DFT results

Compound	Space group	Functional	Result
Ni4Ti3Sb4	I-42m, #121	HSE06 + SOC	S (undoped, τ ∝ 1/DOS, 600 K) -241 μV/K; S (undoped, τ ∝ 1/DOS, 900 K) -222 μV/K
Cu8PtCo2	C2/m, #12	MACE-MPA-0 (machine-learned potential)	formation enthalpy 0.03 eV atom⁻¹
CaInBi	Pnma	r2SCAN+rVV10	color coordinate L* 78; CIE a* 1; b* value 0.00; CIELAB chroma 1
langasite NbFe3Ba3Si2O14	-	r2SCAN+U	crystal density 4.73 g/cm³; energy relative to competing phases 3 meV/atom